Simulation summary

CsSnBr2Cl (Pmc21) was studied in G₀W₀@r2SCAN (with r2SCAN's spin-orbit coupling added), where its theoretical G0W0+SOC direct band gap equals 1.98 eV and its theoretical G0W0+SOC direct–fundamental gap difference equals 0.00 eV.
tellurium dioxide (P-42_1m) was studied in G₀W₀@r2SCAN (with r2SCAN's spin-orbit coupling added), where its theoretical G0W0+SOC direct band gap equals 5.37 eV and its theoretical G0W0+SOC direct–fundamental gap difference equals 0.91 eV.
Within G₀W₀@r2SCAN, K3B12H12Cl (R-3m) is found to have a theoretical G0W0+SOC direct band gap of 8.14 eV and a theoretical G0W0+SOC direct–fundamental gap difference of 0.10 eV.
Nb2BiLaO8 (P2) was studied in G₀W₀@r2SCAN (with r2SCAN's spin-orbit coupling added), where its theoretical G0W0+SOC direct band gap equals 3.95 eV and its theoretical G0W0+SOC direct–fundamental gap difference equals 0.10 eV.
Within G₀W₀@r2SCAN (with r2SCAN's spin-orbit coupling added), Zn2LuSbO6 (R3) is found to have a theoretical G0W0+SOC direct band gap of 4.67 eV and a theoretical G0W0+SOC direct–fundamental gap difference of 0.08 eV.
PbTl2I4 (Cmmm) was studied in G₀W₀@r2SCAN (with r2SCAN's spin-orbit coupling added), where its theoretical G0W0+SOC direct band gap equals 2.60 eV and its theoretical G0W0+SOC direct–fundamental gap difference equals 0.00 eV.
lead(II) oxide (P4/nmm) was studied in G₀W₀@r2SCAN (with r2SCAN's spin-orbit coupling added), where its theoretical G0W0+SOC direct band gap equals 3.20 eV and its theoretical G0W0+SOC direct–fundamental gap difference equals 0.89 eV.
Within G₀W₀@r2SCAN (without spin-orbit coupling, for such light atoms), calcium metavanadate (C2/m) is found to have a theoretical G0W0+SOC direct band gap of 5.04 eV and a theoretical G0W0+SOC direct–fundamental gap difference of 0.03 eV.
alpha-gallium phosphate was studied in G₀W₀@r2SCAN (with r2SCAN's spin-orbit coupling added), where its theoretical G0W0+SOC direct band gap equals 8.44 eV and its theoretical G0W0+SOC direct–fundamental gap difference equals 0.14 eV.